* Pt₇Ge (platinum germanide) (#225): OFR2 cell volume 483.4 Å³, number of atoms in the cell 32
* Sr-Pd-Zn compound SrPdZn₂ (#160): r2SCAN cell volume (hexagonal axes) 270.4 Å³, number of atoms in the cell 12
* LuCo3 (R-3m): r2SCAN cell volume (hexagonal axes, Z = 9) 504.4 Å³, volume per atom 14.01 Å³
* double perovskite Sr₂CaWO₆ (#14): r2SCAN+rVV10 cell volume (Z = 2) 274.4 Å³, volume per atom 13.72 Å³
* EuCdO₂ (europium cadmium oxide) (#166): r2SCAN cell volume (hexagonal axes) 178.3 Å³, number of formula units Z 3
* LaAg₃Sb₂ (lanthanum silver antimonide) (#164): PBEsol cell volume 136.3 Å³, number of atoms in the cell 6, volume per atom 22.71 Å³
* K₂Li₃Sb (potassium lithium antimonide) (#164): r2SCAN cell volume (12 atoms) 449.2 Å³
* ClO2F (P-1): r2SCAN+rVV10 cell volume 119.0 Å³, number of atoms in the cell 8
* MoReS3Te (P3m1): PBE+D3(BJ) cell volume (Z = 1) 114.2 Å³
* Cu7Si (Fm-3m): TM cell volume (Z = 4) 363.8 Å³, volume per atom 11.37 Å³
* InNpO₄ (indium neptunium oxide) (#65): r2SCAN cell volume 164.8 Å³, number of atoms in the cell 12
* TaNb₅As₂P₄ (#1): PBEsol cell volume 192.7 Å³, number of atoms in the cell 12, volume per atom 16.05 Å³
* YSb₃Te₆ (#160): r2SCAN cell volume (hexagonal axes, Z = 3) 1030 Å³
* As₃BN₄ (#215): LAK cell volume (8 atoms) 98.55 Å³, volume per atom 12.32 Å³
* ordered Zn₀.₈Hg₀.₂S (#119): PBE cell volume (20 atoms) 428.2 Å³, volume per atom 21.41 Å³
* GaBAs₂ (#160): PET-MAD-S 1.6 (machine-learned potential) cell volume (hexagonal axes, Z = 3) 216.1 Å³
* SrCu2RhN3 (Pm): r2SCAN cell volume 1351 Å³, number of formula units Z 11
* K₂VBr₆ (potassium vanadium bromide) (#12): r2SCAN cell volume (18 atoms) 554.2 Å³, volume per atom 30.79 Å³
* BiTaO₄ (bismuth tantalum oxide) (#65): PET-OMAD-S (machine-learned potential) cell volume 169.1 Å³, number of formula units Z 2
* Ti-W compound TiW₃ (#12): BEEF-vdW cell volume 128.8 Å³, number of formula units Z 2
* Ni-Rh-Ir-Pt compound NiRh₄Ir₂Pt₂ (#12): r2SCAN cell volume (Z = 2) 250.2 Å³, volume per atom 13.90 Å³
* Rb-Sr-In compound Rb₂SrIn (#123): r2SCAN+SOC cell volume 228.0 Å³, number of atoms in the cell 4
* Hf₃BN (#11): r2SCAN cell volume 144.2 Å³, number of formula units Z 2, volume per atom 14.42 Å³
* SrCo₂O₃ (strontium cobalt oxide) (#36): r2SCAN+U cell volume 342.5 Å³, number of formula units Z 4
* SbF₄ (#8): r2SCAN+D4 cell volume (Z = 4) 312.6 Å³
* SnGe₂SiO₈ (#35): LDA cell volume 225.8 Å³, number of formula units Z 2
* KY2CuS4 (Cmcm): PBEsol cell volume (32 atoms) 702.4 Å³
* Ca2MgWO6 (P21/c): r2SCAN+rVV10 cell volume 229.0 Å³, number of atoms in the cell 20, volume per atom 11.45 Å³
* Mn₄PbSb₃ (manganese lead antimonide) (#63): r2SCAN cell volume 706.6 Å³, number of formula units Z 4
* monoclinic Pt₃Si: r2SCAN cell volume 238.2 Å³, number of atoms in the cell 16
* Mg3Cd (Fm-3m): SevenNet-0 (machine-learned potential) cell volume 350.7 Å³, number of formula units Z 4
* Sc11Ag4Al9 (Cmmm): r2SCAN cell volume 932.6 Å³, number of atoms in the cell 48